tetragonal HfGeO4 (hafnium germanate) (I4_1/a); DFT (r2SCAN); conventional cell volume: 247.9 Å³; number of atoms in the cell: 24
tetragonal Fe4Al2C (I4_1/amd); DFT (r2SCAN); volume of the conventional unit cell: 317.0 Å³; number of atoms in the cell: 28
SnGe4Si (C2); DFT-PBEsol; unit cell volume: 515.6 Å³; number of formula units Z: 4
orthorhombic Nb8Sn3AuC4 (Imm2); DFT (r2SCAN); cell volume: 501.3 Å³; number of formula units Z: 2
K2Ca2I5Br (Amm2); PET-OMat-S+D3(BJ) (machine-learned potential); unit cell volume: 754.7 Å³; number of formula units Z: 2; volume per atom: 37.74 Å³
monoclinic Hf6PtC4Cl3 (C2/m); DFT (r2SCAN); unit cell volume: 899.4 Å³; number of atoms in the cell: 56
rhombohedral LiHgSeI (R3m); SCAN0; volume of the unit cell (hexagonal axes): 359.9 Å³; number of atoms in the cell: 12; volume per atom: 29.99 Å³
monoclinic H2OI3Cl (P2_1); PBE+D3; unit cell volume (Z = 2): 375.5 Å³
hexagonal ordered Ba0.5Sr0.5Tl3 (P-6m2); DFT (r2SCAN); unit-cell volume (8 atoms): 256.4 Å³
orthorhombic La2PdIrMg4 (Amm2); BEEF-vdW; volume of the unit cell: 380.9 Å³; number of formula units Z: 2
tetragonal WAs2 (tungsten diarsenide) (I4/mcm); rev-vdW-DF2; cell volume: 206.0 Å³; number of atoms in the cell: 12; volume per atom: 17.17 Å³
tetragonal Cs2SnBr4I2 (I4/mmm); DFT-PBEsol; unit cell volume (Z = 2): 682.5 Å³; volume per atom: 37.92 Å³